## TaVN₂ (space group P6̄m2)
DFT-PBEsol results
volume of the unit cell (Z = 1): 38.28 Å³

## C₁₃H₉BrN₂O₂S (space group P2₁/c)
r2SCAN+D3(BJ) results
volume of the unit cell: 1209 Å³
number of atoms in the cell: 112

## CdI2-type tin diselenide
MACE-MPA-0+D3(BJ) (machine-learned potential) results
volume of the unit cell (Z = 1): 77.31 Å³

## normal spinel magnesium orthotitanate
r2SCAN+U+rVV10 results
volume of the unit cell (56 atoms): 585.8 Å³

## TlBa₂PbO₆ (space group C2/m)
r2SCAN+rVV10 results
volume of the unit cell: 312.8 Å³
number of atoms in the cell: 20

## Ge₃Si₃C₂ (space group R3m)
HSE03 results
volume of the unit cell (hexagonal axes): 380.8 Å³
number of formula units Z: 3
volume per atom: 15.87 Å³

## HfSi3C4 (space group P3m1)
DFT-PBEsol results
volume of the unit cell: 93.61 Å³
number of atoms in the cell: 8
volume per atom: 11.70 Å³

## Eu₂SnF₆ (space group I4/mmm)
r2SCAN+rVV10 results
volume of the unit cell: 290.0 Å³
number of atoms in the cell: 18